Simulation summary

[DFT (r2SCAN)] Ce2AsO2 (space group P63/mmc) (remark: the magnetic order is undecided): maximum local magnetic moment = 0.56 μB, volume magnetization μ0M = 0.00 T, absolute spin polarisation at the Fermi level = 0.00 %, energetic preference for ferromagnetism over the lowest-lying alternative ordering = -3 meV per magnetic atom